TaW2MoCo2 (Fmm2) by HSE06 hybrid DFT -> conventional cell volume (24 atoms) 338.9 Å³
Ru4S3OCl4 (P3m1) by r²SCAN+rVV10 (remark: doubtful) -> conventional cell volume (Z = 1) 217.1 Å³, volume per atom 18.09 Å³
rhombohedral BaTiO3 (R3m) by PET-MAD-S 1.6 (machine-learned potential) -> conventional cell volume (hexagonal axes, Z = 3) 195.6 Å³, volume per atom 13.04 Å³
Pd5Cu (Cmmm) by r2SCAN meta-GGA -> conventional cell volume 173.4 Å³, number of atoms in the cell 12
In3Al2P2As3 (R3m) by r²SCAN+SOC -> conventional cell volume (hexagonal axes, 30 atoms) 751.9 Å³
TiV2Ir (P42/mmc) by r2SCAN meta-GGA -> conventional cell volume 113.0 Å³, number of formula units Z 2
ZrW2MoC4 (C2/m) by DFT (PBEsol) -> conventional cell volume (Z = 2) 172.2 Å³
Mg2SiO4 (I4/mmm) by rigid-ion Morse (force field) -> conventional cell volume 133.8 Å³, number of formula units Z 2, volume per atom 9.559 Å³
Sr3LaTa3Nb6Te3O36 (P-3m1) by r2SCAN meta-GGA -> conventional cell volume 720.2 Å³, number of atoms in the cell 52, volume per atom 13.85 Å³
MgHg2ZnTe4 (Pmm2) by r²SCAN+D3(BJ) -> conventional cell volume 260.8 Å³, number of atoms in the cell 8
klockmannite CuSe (P63/mmc) by DFT (PBEsol) -> conventional cell volume (Z = 6) 234.6 Å³
Mg4PoSe3 (R3m) by r²SCAN+rVV10 -> conventional cell volume (hexagonal axes, Z = 3) 680.6 Å³
PdAuAl (P-1) by r2SCAN meta-GGA -> conventional cell volume 92.94 Å³, number of formula units Z 2
Ni3Sb (P63/mmc) by r2SCAN meta-GGA -> conventional cell volume 100.5 Å³, number of atoms in the cell 8
Yb6Cu22Zn (R3m) by r2SCAN meta-GGA -> conventional cell volume (hexagonal axes, 87 atoms) 1306 Å³, volume per atom 15.01 Å³
Hf2PdCu2 (P4/mbm) by DFT (PBEsol) -> conventional cell volume 159.4 Å³, number of atoms in the cell 10, volume per atom 15.94 Å³
PtCuIn3Sn (R3m) by r²SCAN+rVV10 -> conventional cell volume (hexagonal axes, 18 atoms) 379.4 Å³
Nb2VW3 (P4/mmm) by HSE06 hybrid DFT -> conventional cell volume 95.36 Å³, number of atoms in the cell 6
NiPtSb2 (P-3m1) by MACE-MPA-0 (machine-learned potential) -> conventional cell volume 77.89 Å³, number of formula units Z 1
CdMnS2 (P3m1) by r2SCAN meta-GGA -> conventional cell volume 187.4 Å³, number of formula units Z 2
GaBAl10N12 (P1) by DFT (PBE) -> conventional cell volume (Z = 1) 246.8 Å³, volume per atom 10.29 Å³
TiSiO4 (I-4) by DFT (PBEsol) -> conventional cell volume 247.2 Å³, number of atoms in the cell 12
YRuSi (Pnma) by r2SCAN meta-GGA -> conventional cell volume 214.2 Å³, number of formula units Z 4
Li12Al13O26 (P1) by r2SCAN meta-GGA -> conventional cell volume 414.1 Å³, number of formula units Z 1
Heusler Co2TiAl (Fm-3m) by LAK -> conventional cell volume (16 atoms) 207.4 Å³, volume per atom 12.96 Å³
KGaSi (P63/mmc) by WC -> conventional cell volume 160.7 Å³, number of formula units Z 2
CoPdSn4 (P4/mmm) by HSE03 -> conventional cell volume (6 atoms) 125.0 Å³
Re2CoB2 (Immm) by r2SCAN meta-GGA -> conventional cell volume (Z = 2) 98.00 Å³
V3Cr4 (R-3) by r2SCAN meta-GGA -> conventional cell volume (hexagonal axes, 42 atoms) 503.2 Å³, volume per atom 11.98 Å³
Ge3Si3N8 (C2) by DFT (PBEsol) -> conventional cell volume 292.2 Å³, number of formula units Z 2
Ba2YMnTe5 (Cmc21) by r²SCAN+rVV10 -> conventional cell volume (Z = 4) 1261 Å³
CsLi2TeBr (I4mm) by r2SCAN meta-GGA -> conventional cell volume 311.3 Å³, number of formula units Z 2